[ωB97X] Ag₂CuNbS₃Te [Cc] (remark: doubtful: it includes the strain energy of another functional's geometry): total energy minus that of the Cm configuration in which 67% of pairs are unlike = 11.84 meV per atom